Simulation summary

Compound & Space group & Theory & Result \\
\hline
ErEu4Rh6Al18 & F-43m & PBE+U & unit cell volume 2311 Å³; number of formula units Z 4; volume per atom 19.92 Å³ \\
CrTiTaN3 & P-3m1 & DFT-PBEsol & unit cell volume 113.6 Å³; number of formula units Z 2 \\
Y8NiSe4S3 & R-3m & DFT-r2SCAN & unit cell volume (hexagonal axes, 48 atoms) 1099 Å³ \\
NaNbSeS & P-6m2 & PET-MAD-S 1.6 (machine-learned potential) & unit cell volume 152.8 Å³; number of atoms in the cell 8 \\
Al2S3 & C2/m & DFT (LDA) & unit cell volume (20 atoms) 368.3 Å³; volume per atom 18.42 Å³ \\
SnGe3 & Imm2 & GFN1-xTB (tight binding) & unit cell volume 418.0 Å³; number of formula units Z 4 \\
Nb3Si2 & P4/mbm & rMS-RPBEl & unit cell volume 158.5 Å³; number of atoms in the cell 10 \\
Hf6Ti6Al3In & Fmm2 & DFT-r2SCAN & unit cell volume 1212 Å³; number of formula units Z 4 \\
RbBa2(N3)5 & P2/c & DFT-r2SCAN & unit cell volume 576.7 Å³; number of formula units Z 2 \\
HfZr2SiO8 & R-3m & MACE-MPA-0 (machine-learned potential) & unit cell volume (hexagonal axes) 375.3 Å³; number of formula units Z 3; volume per atom 10.42 Å³ \\
2H-CuAlO2 & P63/mmc & DFT-PBEsol & unit cell volume (Z = 2) 79.39 Å³; volume per atom 9.923 Å³ \\
DyCd2 & P6/mmm & MACE-MPA-0 (machine-learned potential) & unit cell volume 73.72 Å³; number of formula units Z 1 \\
V3PdCu & I4mm & r2SCAN+SOC & unit cell volume (10 atoms) 131.7 Å³; volume per atom 13.17 Å³ \\
Sr2Ca2SiGeO8 & C2 & DFT-PBEsol & unit cell volume 399.2 Å³; number of formula units Z 2 \\
CsPmIn2Br6 & R3 & r2SCAN+rVV10 & unit cell volume (hexagonal axes) 1156 Å³; number of atoms in the cell 30 \\
Y3O3N & Pm-3m & DFT-r2SCAN & unit cell volume 104.6 Å³; number of atoms in the cell 7 \\
TiPt6Zn & P4/mmm & DFT-r2SCAN & unit cell volume 119.0 Å³; number of atoms in the cell 8 \\
InAlPSb & P3m1 & DFT-PBEsol & unit cell volume (12 atoms) 324.5 Å³ \\
SnGe2Se2Te & P3m1 & PET-OMAD-S (machine-learned potential) & unit cell volume (6 atoms) 148.4 Å³ \\
NbAgCu4 & F-43m & DFT-r2SCAN & unit cell volume (24 atoms) 319.1 Å³; volume per atom 13.30 Å³ \\
Si3N2P2 & P21/m & DFT-PBEsol & unit cell volume 199.8 Å³; number of atoms in the cell 14 \\
SrMn2Ge & Cmcm & DFT-r2SCAN & unit cell volume (Z = 4) 368.0 Å³ \\
Ba2CuO2Cl & R-3m & DFT-PBEsol & unit cell volume (hexagonal axes, Z = 3) 436.2 Å³ \\
MgTaAu2 & Pmmm & HSE03+SOC & unit cell volume (Z = 1) 69.43 Å³ \\